Simulation summary

Formula	Space group	Theory	Effective density of states for holes at T = 300 K [per cm³]	VB1–VB2 splitting in the spin channel of the VBM [eV]	Absolute energy difference between the majority- and minority-spin VBMs [eV]
orthorhombic NpCdCsTe3	Cmcm, #63	r2SCAN+rVV10	6.1e+19	0.00	0.92
rhombohedral Mo3RbCs2F12	R-3m, #166	r2SCAN+U	4.4e+20	0.18	0.26
orthorhombic UCaS3	Pnma, #62	r2SCAN meta-GGA	2.1e+20	0.01	0.03
monoclinic GdTlNa2I6	C2, #5	r2SCAN+rVV10	4.7e+19	0.23	0.03
CsCrP2OS6	C2	r2SCAN+rVV10	7.8e+19	0.17	0.13
monoclinic PuH2Cl6	C2/c, #15	r2SCAN+rVV10	5.7e+20	0.00	0.34
rhombohedral TiIn3Mg2S8	R-3m, #166	r2SCAN meta-GGA	5.4e+20	1.32	1.30
orthorhombic CrLi5Br2Cl6	Cmmm, #65	r2SCAN+U	9.2e+19	0.16	0.17